Computed values

Crystal; Space group; Method; Result
K3BeCl5; I4/mcm, No. 140; r2SCAN+rVV10; "energy above the hull (EAH) 0.0 meV per atom; atomisation energy per atom 3.62 eV per atom; theoretical density 2.23 g/cm³"
K2LaUTe4; P2/m; r2SCAN+rVV10; "energy above the hull (EAH) 0.0 meV per atom; atomisation energy per atom 4.26 eV per atom; theoretical density 5.31 g/cm³; DFT+SOC formation energy -1.473 eV per atom"